We ran r2SCAN+rVV10 on YCuAlP in P4/nmm and found that its energy of formation is -1.00 eV/atom.

We ran r2SCAN meta-GGA on γ-CuBr in F-43m and found that its energy of formation is -0.33 eV/atom. Experimentally, it has a formation enthalpy of -25.1 kcal/mol (sphalerite, 298 K).

When Ag₁₂Zn₁₁In₁₂WSe₃₆ in Cm, No. 8 is calculated with r2SCAN+rVV10, the energy of formation is -0.53 eV/atom.

When KH₁₁C₆O₂ in P1̄, No. 2 is calculated with HSE06+D3, the energy of formation is -0.50 eV/atom.